CuPd4V2 (Immm, #71); r²SCAN; net spin moment 0.00 μB per atom
Gd3Al4AmO12 (Pm); r²SCAN; net spin moment 0.05 μB per atom
Zr5Si2Sb2 (Cmce, #64); r²SCAN; net spin moment 0.00 μB per atom
ScZr2Zn (P4mm); r²SCAN; net spin moment 0.13 μB per atom
Ni3Rh5 (Cmmm, #65), in the Cu5Ni3 lattice; GGA-PBEsol; net spin moment 0.14 μB per atom
Co5La2B4 (C2/m, #12); r²SCAN; net spin moment 0.37 μB per atom
AlFeBi2O6 (P4/mmm, #123); LDA; net spin moment 0.18 μB per atom
FeYB (P4/nmm, #129), +1% (001) biaxial strain; r²SCAN+rVV10 (remark: doubtful: it relaxed to a cell whose proportions differ from the given one's by over 8%); net spin moment 0.53 μB per atom
In3CoNi2 (Cmmm, #65), in the Ni2AuIn3 lattice; r²SCAN; net spin moment 0.38 μB per atom
AuNi (P4/nmm, #129), at 8 gigapascals; LDA+SOC; net spin moment 0.20 μB per atom
Co7Mn (Fm-3m, #225); r²SCAN; net spin moment 1.98 μB per atom
NiMgAs2O7 (P2_1/c, #14); r²SCAN+U; net spin moment 0.00 μB per atom
PtCuS2 (Pnnm, #58); r²SCAN+rVV10; net spin moment 0.00 μB per atom
NiCu2SiO4 (P2/m, #10); PBE0; net spin moment 0.25 μB per atom
Ca4EuO10B3 (Cm, #8); r²SCAN; net spin moment 0.33 μB per atom
CdCuAgSiS4 (I-4, #82); r²SCAN; net spin moment 0.00 μB per atom
CrAs2 (Pnn2, #34); HSE; net spin moment 0.00 μB per atom
NiK3Cl6 (P4/mnc, #128); r²SCAN+U+rVV10; net spin moment 0.10 μB per atom
tetragonal Fe2B (I4/mcm); AM05; net spin moment 1.06 μB per atom [lab value: saturation moment per atom = 1.27 μB (CuAl2 type)]
Ag7Co (Fm-3m, #225), in the CoPd7 lattice; GGA-PBEsol; net spin moment 0.14 μB per atom
Na2MgPuTe4 (P2/m); r²SCAN+rVV10; net spin moment 0.00 μB per atom
Mn2CdBr6 (C2/m, #12); LDA; net spin moment 1.11 μB per atom
InFeO2F2 (I4_1md, #109); r²SCAN; net spin moment 0.00 μB per atom
Mn2Ce2RaO7 (I4/mmm, #139); r²SCAN+U; net spin moment 0.83 μB per atom